According to MACE-MPA-0+D3(BJ) (machine-learned potential), GaNbO4 (I-4m2) has a lowest optical phonon at the zone centre (negative if imaginary) of 115.7 cm⁻¹.
At the rVV10 level, Zr3S4Te2 (P3m1) (-3% biaxial strain in the (0001) plane) shows a lowest optical phonon at the zone centre (negative if imaginary) of 20.70 cm⁻¹.
According to HSE06, cubic CTa (-1.5% uniaxial deformation along [111]) has a lowest optical phonon at the zone centre (negative if imaginary) of 574.1 cm⁻¹.
At the HSE06 level, rhombohedral PtTe (No. 160) shows a lowest optical phonon at the zone centre (negative if imaginary) of 78.08 cm⁻¹.
At the r2SCAN+D3(BJ) level, monoclinic O6Ta2Zn (No. 12) shows a lowest optical phonon at the zone centre (negative if imaginary) of -111.0 cm⁻¹, a mean electronic relative permittivity of 4.266 and a long-wavelength refractive index (mean over directions) of 2.065.
According to PBEsol, trigonal HfMoN4Ti2 (No. 156) has a lowest optical phonon at the zone centre (negative if imaginary) of 95.32 cm⁻¹, a resistivity from phonons at 300 K (in the basal plane) of 79.24 μΩ cm, a resistivity from phonons at 300 K (along c) of 63.57 μΩ cm, an electron-phonon coupling constant λ of 0.862 and an electrons' mean free path at 300 K of 1.836 nm.
According to SevenNet-l3i5 (machine-learned potential), trigonal Pb5S4Se2Sn (No. 164) ((11-20) in-plane biaxial strain of +2.4%) has a lowest optical phonon at the zone centre (negative if imaginary) of -71.09 cm⁻¹.
According to PET-OMAD-S (machine-learned potential), tetragonal Al3CuSb2Te2 (No. 115) has a lowest optical phonon at the zone centre (negative if imaginary) of 50.76 cm⁻¹.